Calculated properties

According to r2SCAN, Al2Sr3Ge2 (#71) has a plasma energy ħω_p of 2.3 eV, a r.m.s. band velocity at the Fermi level of 0.47 ×10⁶ m/s, a total density of states at EF (spin up + spin down) of 0.27 per eV per atom, a λep of 0.29, a transport electron-phonon coupling constant of 0.31 and a phonon energy at 50% of the integrated transport EPC strength λtr of 16 meV.
At the r2SCAN level, ordered Cd0.75Zn0.25Se (#160) (at 4 GPa) (remark: without LO-TO splitting) shows a top zone-centre optical mode of 241 cm⁻¹.